Computed values

r2SCAN+rVV10 gives CaGeP2S6 [P21/c] a cell volume V of 864.0 Å³ and a number of atoms in the cell of 40.
PET-OMat-S+D3(BJ) (machine-learned potential) predicts that Ga4In2S3Se2Te [Cm] has a cell volume V (24 atoms) of 610.6 Å³.
hybrid DFT (HSE06) predicts that GeMg4Si [P4/mmm] has a cell volume V of 128.0 Å³ and a number of atoms in the cell of 6.
SevenNet-0 (machine-learned potential) gives C6NbSi5 [P3m1] a cell volume V of 132.9 Å³ and a number of atoms in the cell of 12.
DFT (r2SCAN) gives Ga6Y [P4/nbm] a cell volume V of 264.2 Å³ and a number of formula units Z of 2.
DFT-PBEsol predicts that HfSe10Zr4 [I4/m] has a cell volume V of 688.0 Å³ and a number of formula units Z of 2.
BEEF-vdW predicts that CuO [P3m1] has a cell volume V (Z = 6) of 142.9 Å³.
MACE-MPA-0 (machine-learned potential) gives C2Mo3 [R-3c] a cell volume V (hexagonal axes, 30 atoms) of 348.8 Å³.